Calculated properties

formula	symmetry	functional	remark	result
Ba1 Ga2 Mg1 P4 Sr1	#8	DFT-r2SCAN	-	conventional cell volume 413.3 Å³; number of atoms in the cell 18
N3 Ti4	#65	HSEsol	-	conventional cell volume 144.8 Å³; number of atoms in the cell 14
Al4 As3 Bi1	#215	DFT-r2SCAN	-	unit-cell volume 199.7 Å³; number of formula units Z 1
rutile GeO<sub>2</sub>	-	DFT-PBEsol	-	unit cell volume (6 atoms) 56.55 Å³; volume per atom 9.426 Å³
Bi2 Hf3 P2 Zr1	#156	DFT-PBEsol	-	unit cell volume 167.0 Å³; number of atoms in the cell 8; volume per atom 20.88 Å³
Al1 Cu1 Li1 Mg1	#119	DFT-r2SCAN	-	volume of the unit cell 350.2 Å³; number of atoms in the cell 24
Cu1 S1 Tb1 Te1	#14	DFT-HSE06	-	unit cell volume (Z = 4) 347.5 Å³
Ag1 Br2 K1 Li3 N1	#160	DFT-PBEsol	-	volume of the unit cell (hexagonal axes, 24 atoms) 468.3 Å³
Ag2 Nb3	#69	DFT-HSE06	-	unit cell volume 353.1 Å³; number of formula units Z 4; volume per atom 17.65 Å³
F1 H3 Mg1 Zn1	#38	DFT-PBEsol	-	volume of the unit cell 118.2 Å³; number of atoms in the cell 12
LaZn3Pt2	P6/mmm	SevenNet-l3i5 (machine-learned potential)	-	conventional cell volume 113.1 Å³; number of atoms in the cell 6
Ge1 Ni1	#198	DFT (LDA)	-	unit cell volume 98.19 Å³; number of formula units Z 4
beta-Y<sub>2</sub>Si<sub>2</sub>O<sub>7</sub>	-	DFT-PBEsol	-	volume of the conventional unit cell (Z = 2) 285.1 Å³; volume per atom 12.96 Å³
Mn1 Ni6 Rh1	#123	DFT-r2SCAN	-	cell volume V (Z = 1) 91.36 Å³
Mg1 O7 S2	#2	DFT-r2SCAN	-	unit cell volume (20 atoms) 268.4 Å³
Cr3 N1 Ru1	#221	DFT-r2SCAN	-	cell volume 58.95 Å³; number of atoms in the cell 5; volume per atom 11.79 Å³
Ca3 O5 Si1	#140	DFT-r2SCAN	-	unit-cell volume 437.4 Å³; number of formula units Z 4; volume per atom 12.15 Å³
Ag1 Pt4 Y1	#216	DFT-PBEsol	-	unit cell volume 417.1 Å³; number of atoms in the cell 24; volume per atom 17.38 Å³
Mg4ZnCdO6	Pm	DFT-PBEsol	-	volume of the conventional unit cell (12 atoms) 121.2 Å³
La1 Pt1 Zn1	#187	DFT-PBEsol	-	conventional cell volume (Z = 1) 64.91 Å³; volume per atom 21.64 Å³
Ag2 Cu8 Ta1 Y1	#160	SevenNet-l3i5 (machine-learned potential)	-	conventional cell volume (hexagonal axes) 516.0 Å³; number of formula units Z 3
F4 Mg1 Pd1	#65	DFT-PBE	-	volume of the unit cell (Z = 2) 155.0 Å³
ordered Sn<sub>0.1</sub>Ge<sub>0.3</sub>Si<sub>0.6</sub>	#44	PET-MAD-S 1.6 (machine-learned potential)	-	unit cell volume (20 atoms) 443.5 Å³; volume per atom 22.17 Å³
In3NAs2	P3m1	SG4	-	unit cell volume (Z = 2) 281.5 Å³
CsRbAg2Br6	I-4m2	DFT-PBEsol	doubtful: the k-mesh, or the interpolation on it, may be too coarse	unit cell volume 603.7 Å³; number of atoms in the cell 20
Co3Ge	Fm-3m	DFT-r2SCAN	-	unit cell volume (Z = 4) 180.6 Å³; volume per atom 11.29 Å³
Bi1 Na1 O6 Ti1 Zr1	#8	DFT-r2SCAN	-	volume of the unit cell 318.2 Å³; number of atoms in the cell 20
C14 NbMn<sub>2</sub>	-	DFT-r2SCAN	-	volume of the conventional unit cell (Z = 4) 176.2 Å³; volume per atom 14.68 Å³
Mo2 Ni1 O7	#2	r2SCAN+U+rVV10	-	unit-cell volume (40 atoms) 473.6 Å³; volume per atom 11.84 Å³
antiperovskite Lu<sub>3</sub>AlC	-	DFT-r2SCAN	-	cell volume 105.7 Å³; number of atoms in the cell 5
ZnHg3S4	P-43m	DFT-PBEsol	-	conventional cell volume 190.2 Å³; number of atoms in the cell 8
Ba1 O4 Ru1	#62	DFT-PBEsol	-	volume of the conventional unit cell 382.3 Å³; number of formula units Z 4